Simulation summary

In2Te2Se (Cc, No. 9), Co_In defect, under growth conditions most conducive to the defect, on the 4a site at (0.05, 0.26, 0.51) / r²SCAN+rVV10 with HSE06 band edges / formation energy with Fermi level at valence band top (charge +2): 1.47 eV / formation energy with Fermi level at valence band top (charge +1): 1.46 eV / formation energy with Fermi level at valence band top (charge 0): 1.22 eV / formation energy with Fermi level at valence band top (charge -1): 1.58 eV / formation energy with Fermi level at valence band top (charge -2): 3.37 eV
HfMn2Al5 (I4/mmm) / r2SCAN (remark: metallic, and in good metals electrons carry most of the heat) / electronic thermal conductivity by Wiedemann Franz at 300 K (PBEsol): 32 W/(m K) / bulk over shear modulus: 1.12 / longitudinal sound speed: 6.27 km/s / transverse sound speed: 4.01 km/s / mean sound speed: 4.41 km/s / Debye temperature: 530 K / minimum lattice thermal conductivity: 1.3 W/(m K)